First-principles data

r2SCAN meta-GGA predicts that RaZrO3 in Pm-3m has a lowest Γ-point phonon frequency excluding acoustic modes (imaginary reported as negative) of 120.2 cm-1, a mean high-frequency relative permittivity of 4.558, a polarization-averaged long-wavelength refractive index of 2.135 and a birefringence Δn (n_e − n_o) of 0.000.
DFT (PBEsol) gives monoclinic In2Si2O7 (indium disilicate) in C2/m (+2% uniaxial deformation along [001]) a lowest Γ-point phonon frequency excluding acoustic modes (imaginary reported as negative) of 107.4 cm-1.
HSE06 hybrid DFT gives cubic Mn2CoGe in F-43m (-3% isotropic strain within the (001) plane) (remark: doubtful: the run may have ended in a false, metastable or unconverged electronic or spin state) a lowest Γ-point phonon frequency excluding acoustic modes (imaginary reported as negative) of 146.5 cm-1.
DFT (PBEsol) predicts that orthorhombic MoRh2 in Cmcm has a lowest Γ-point phonon frequency excluding acoustic modes (imaginary reported as negative) of 163.2 cm-1, a dimensionless electron–phonon coupling λ_el-ph of 0.459 and an electron mean free path λ (300 K) of 4.838 nm.
r2SCAN meta-GGA predicts that tetragonal WMoVCrC2 in P4mm has a lowest Γ-point phonon frequency excluding acoustic modes (imaginary reported as negative) of 126.2 cm-1.
r2SCAN meta-GGA predicts that monoclinic ordered InP0.6As0.2Sb0.2 in Cm ((001) plane strained biaxially by +2.25%, remaining dimensions unchanged) has a lowest Γ-point phonon frequency excluding acoustic modes (imaginary reported as negative) of 46.61 cm-1.
HSE06 hybrid DFT predicts that rhombohedral ordered Mo1.5W1.5Pt in R32 has a lowest Γ-point phonon frequency excluding acoustic modes (imaginary reported as negative) of 87.57 cm-1.
DFT (PBEsol) gives orthorhombic Ta2WN3 in Amm2 a lowest Γ-point phonon frequency excluding acoustic modes (imaginary reported as negative) of 129.8 cm-1, a dimensionless electron–phonon coupling λ_el-ph of 0.791 and an electron mean free path λ (300 K) of 4.496 nm.
DFT (PBEsol) predicts that orthorhombic WHfO4 in Imm2 has a lowest Γ-point phonon frequency excluding acoustic modes (imaginary reported as negative) of 47.77 cm-1.
PET-MAD-S 1.6 (machine-learned potential) predicts that monoclinic Ga2AlB3N2As4 in Cm has a lowest Γ-point phonon frequency excluding acoustic modes (imaginary reported as negative) of 69.52 cm-1.
r2SCAN meta-GGA predicts that tetragonal ZrNiCuSi2 in I-4m2 (+2.4% [100] uniaxial strain, lateral dimensions fixed) has a lowest Γ-point phonon frequency excluding acoustic modes (imaginary reported as negative) of 149.7 cm-1.
SevenNet-0 (machine-learned potential) gives Ca3AlO in Pm-3m a lowest Γ-point phonon frequency excluding acoustic modes (imaginary reported as negative) of 135.3 cm-1.
r2SCAN meta-GGA predicts that rhombohedral Al5PBi2Sb2 in R3m (+0.8% isotropic strain within the (0001) plane) has a lowest Γ-point phonon frequency excluding acoustic modes (imaginary reported as negative) of 31.04 cm-1.
DFT (PBEsol) predicts that monoclinic Y2CoAl3 in Cm has a lowest Γ-point phonon frequency excluding acoustic modes (imaginary reported as negative) of 89.03 cm-1, a dimensionless electron–phonon coupling λ_el-ph of 0.658 and an electron mean free path λ (300 K) of 2.290 nm.
HSE06 hybrid DFT predicts that tetragonal Sc2GaSi2 in P4/mbm has a lowest Γ-point phonon frequency excluding acoustic modes (imaginary reported as negative) of 93.77 cm-1.
EAM (force field) gives hexagonal Ta4Ni3 in P6/mmm a lowest Γ-point phonon frequency excluding acoustic modes (imaginary reported as negative) of 70.90 cm-1.
PET-OMat-S (machine-learned potential) predicts that NaZn2AlSe4 in I-42m has a lowest Γ-point phonon frequency excluding acoustic modes (imaginary reported as negative) of 57.57 cm-1.
MACE-MPA-0 (machine-learned potential) predicts that hexagonal Pd2Te in P6_3/mmc has a lowest Γ-point phonon frequency excluding acoustic modes (imaginary reported as negative) of 73.02 cm-1.
HSE06 hybrid DFT gives Mo2NiGa in F-43m a lowest Γ-point phonon frequency excluding acoustic modes (imaginary reported as negative) of 152.7 cm-1.
PET-OMat-S+D3(BJ) (machine-learned potential) predicts that orthorhombic ordered Cs2AuP0.5As0.5 in Amm2 has a lowest Γ-point phonon frequency excluding acoustic modes (imaginary reported as negative) of 30.46 cm-1.
HSE06 hybrid DFT predicts that rhombohedral BaLa2SnO6 in R3 has a lowest Γ-point phonon frequency excluding acoustic modes (imaginary reported as negative) of 78.98 cm-1.
r2SCAN+rVV10 predicts that orthorhombic MnGeO3 (manganese metagermanate) in Pmma (remark: not the ground state) has a lowest Γ-point phonon frequency excluding acoustic modes (imaginary reported as negative) of -30.45 cm-1.
PET-MAD-S 1.6+D3(BJ) (machine-learned potential) predicts that rhombohedral PdPbF6 in R-3 (+1% isotropic strain within the (0001) plane) has a lowest Γ-point phonon frequency excluding acoustic modes (imaginary reported as negative) of 84.89 cm-1.
PET-OMat-S (machine-learned potential) predicts that rhombohedral Ga5N3As2 in R3m has a lowest Γ-point phonon frequency excluding acoustic modes (imaginary reported as negative) of 63.11 cm-1.